First-principles data

When monoclinic Zr2Au (space group C2/m) is calculated with r2SCAN meta-GGA, the density is 9.98 g/cm³, the energy above competing phases is -4 meV/atom, the cohesive energy is 5.39 eV/atom and the states at Fermi level is 0.47 per eV per atom.